Simulation summary

According to r²SCAN+rVV10, HfZr2Se3Te3 (Cm) has a unit cell volume (Z = 2) of 514.1 Å³. According to MACE-MPA-0 (machine-learned potential), Sn$_4$ZrGe$_5$ (#160) has a volume of the unit cell (hexagonal axes) of 879.0 Å³ and a number of formula units Z of 3. According to DFT-LDA, YSi2 (P6/mmm) has a unit cell volume of 54.46 Å³ and a number of atoms in the cell of 3. According to GGA-PBEsol, Ag4Sb (C2/m) has a volume of the conventional unit cell (10 atoms) of 182.2 Å³ and a volume per atom of 18.22 Å³.